First-principles data

According to r2SCAN+U, FeNa$_3$OCl$_4$ (P2$_1$/m, #11) has a cell volume V (18 atoms) of 402.7 Å³.
According to r2SCAN+rVV10, TaOI$_3$ (P2$_1$/m, #11) has a cell volume V (10 atoms) of 342.4 Å³ and a volume per atom of 34.24 Å³.
At the r2SCAN+rVV10 level, Zn$_3$O$_2$S (P2$_1$, #4) shows a cell volume V (72 atoms) of 1031 Å³.
At the r2SCAN+rVV10 level, YNa$_3$Cl$_6$ (Fddd, #70) shows a cell volume V of 2066 Å³ and a number of atoms in the cell of 80.
According to r2SCANh, Ta$_2$CaO$_6$ (P4/mmm, #123) has a cell volume V (Z = 1) of 119.9 Å³ and a volume per atom of 13.32 Å³.
According to DFT (PBEsol), AgSn (P63/mmc) has a cell volume V of 89.79 Å³ and a number of formula units Z of 2.
At the r2SCAN meta-GGA level, K$_2$Mg[B$_6$O$_7$(OH)$_6$]$_2$·4H$_2$O (P-1, #2) shows a cell volume V of 593.5 Å³ and a number of formula units Z of 1.
At the r2SCAN+rVV10 level, Hg$_3$MgSe$_4$ (P-4m2, #115) shows a cell volume V of 225.8 Å³ and a number of formula units Z of 1.